DFT results

Compound  Symmetry  System  Method  Remark  Result
NbAl  Cmmm, No. 65  -  rSCAN  -  calculated E_gap 0.00 eV
AuGeP  R3m, No. 160  -  r2SCAN meta-GGA  -  volume 21.8 Å³/atom
Ra2CrNpO6  Fm-3m  -  r2SCAN+U  -  magnetic moment per atom 0.10 Bohr magnetons per atom
O-terminated diamond(001) covered by MoRh3  -  -  r2SCAN meta-GGA  -  interfacial energy -0.27 J m⁻²
MgGeAs2  I-42d, No. 122  vacant As site (VAs)  DD-RSH-CAM  -  (0/−1) charge transition level above the VBM 0.78 eV; (0/−1) charge transition level below the CBM 0.94 eV
LiPdF6  R-3  -  r2SCAN meta-GGA  -  intraband plasma frequency 1.28 eV; square root of the mean-square Fermi velocity 1.06 ×10⁵ m/s; ρ0 × λ 33.8 ×10⁻¹⁶ Ω m²; minimum plasma energy ħω_p 1.19 eV; largest principal plasma frequency 1.45 eV; resistivity scaling figure of merit ρλ for the best axis 27.3 ×10⁻¹⁶ Ω m²
Sm2EuBeO5  P21/c, No. 14  -  r2SCAN meta-GGA  4f levels left out  E_hull 0.0 meV/atom; mass density 8.16 g/cm^3; M_tot (excl. Sm 4f) 7 μB per formula unit
Mg2InSbO6  R3, No. 146  holes  HSE06 + SOC  -  thermopower at 600 K for a doping level of 1e+18 cm⁻³ 850 uV/K; thermopower at 600 K for a doping level of 1e+19 cm⁻³ 652 uV/K; thermopower at 600 K for a doping level of 1e+20 cm⁻³ 453 uV/K; thermopower at 600 K for a doping level of 1e+21 cm⁻³ 254 uV/K
Ti7Mo3Te16  Cm, No. 8  -  r2SCAN meta-GGA  -  E_f -0.63 eV/atom
Ba3Pd2Au3  Cmcm, No. 63  -  r2SCAN meta-GGA  -  average Ba Bader charge 1.31 e; average Pd Bader charge -0.69 e; average Au Bader charge -0.86 e
LuPdIn  P-62m, No. 189  -  r2SCAN meta-GGA  -  abs(CQ) for In 126 MHz; highest ν_NQR(In) 19.3 MHz
euclase (BeAlSiO4(OH))  -  holes  r2SCAN + SOC  -  thermopower at 900 K for a doping level of 1e+18 cm⁻³ 812 uV/K; thermopower at 900 K for a doping level of 1e+19 cm⁻³ 614 uV/K; thermopower at 900 K for a doping level of 1e+20 cm⁻³ 415 uV/K; thermopower at 900 K for a doping level of 1e+21 cm⁻³ 215 uV/K
Sb2Te2S  R-3m, No. 166  holes  r2SCAN + SOC  The undoped crystal's own electrons and holes change the coefficient by 10 μV/K or more up to 10¹⁸ per cm³ at 300 K, up to 10¹⁹ at 600 K and up to 10¹⁹ at 900 K, and the second set's often at heavier doping and lower temperature too. Those values hang on the gap, and on giving electrons and holes the same relaxation time. r2SCAN usually makes a gap too narrow. HSE06 gives these bands a gap of 0.15 eV  thermopower at 300 K for a doping level of 1e+18 cm⁻³ 148 uV/K; thermopower at 300 K for a doping level of 1e+19 cm⁻³ 98 uV/K; thermopower at 300 K for a doping level of 1e+20 cm⁻³ 111 uV/K
Ca6Se3Te2S  C2/m  -  MACE-MPA-0 (machine-learned potential)  -  polycrystalline shear wave velocity 2.772 km/s; elastic Debye temperature θD 300.6 K
Co10OsB3  Fm-3m, No. 225  -  r2SCAN meta-GGA  -  maximum on-site magnetic moment 1.65 μ_B; saturation magnetisation μ_0M_s 1.10 T; abs((N_↑ − N_↓)/(N_↑ + N_↓)) at EF 11 %; ferromagnetic stabilization energy relative to the lowest competing magnetic order 73.8 meV per magnetic atom
KHAs2O6  P21/c, No. 14  -  r2SCAN meta-GGA  -  second-order elastic constant C44 40.9 GPa; second-order elastic constant C55 12.8 GPa; second-order elastic constant C66 24.8 GPa; second-order elastic constant C15 4.4 GPa; second-order elastic constant C25 -1.8 GPa; second-order elastic constant C35 -0.7 GPa
Ga7Sn  Fm-3m, No. 225  -  r2SCAN meta-GGA  -  Vzz(Sn) 0.00 ×10²¹ V/m²
Mg30NiAlO32  P4/mmm, No. 123  -  r2SCAN+U  -  ⟨V_Bader⟩(Mg) 4.5 Å3; ⟨V_Bader⟩(Ni) 10.7 Å3; ⟨V_Bader⟩(Al) 3.3 Å3; ⟨V_Bader⟩(O) 13.9 Å3
2H-MoS2  P63/mmc  Be on Mo's site, in the growth that favours it most  r2SCAN+rVV10 with HSE06 band edges  further charges may be stable  E_f(q = +2, EF = E_VBM) 4.88 eV; E_f(q = +1, EF = E_VBM) 4.62 eV; E_f(q = 0, EF = E_VBM) 4.27 eV; E_f(q = -1, EF = E_VBM) 4.70 eV; E_f(q = -2, EF = E_VBM) 5.84 eV
BiScS2  P1, No. 1  300 K  r2SCAN+rVV10  -  phononic part of the thermal conductivity 1.7 W/m-K; lattice thermal conductivity without isotope scattering 1.7 W/m-K; polycrystalline lattice thermal conductivity (100 nm grain size) 1.5 W/m-K; lattice heat diffusivity 1.1 mm²/s; isochoric heat capacity Cv 1.53 MJ/(m³ K); specific-heat-weighted anharmonic phonon linewidth in percent of frequency 4.6
Sc2PtSn2  C2/m, No. 12  -  r2SCAN meta-GGA  -  E_f -0.85 eV/atom
Mg2Ni3Rh  P63/mmc, No. 194  -  r2SCAN meta-GGA  -  DOS(EF) 0.50 per eV per atom
MnBrF  Pmmn, No. 59  -  r2SCAN meta-GGA  -  modulus of rigidity 9 GPa; E 24 GPa
NaTl2PS4  I-42m, No. 121  -  r2SCAN+rVV10  -  effective hole mass parallel to the ab plane 0.79 m_e; hole effective mass along c 2.3 m_e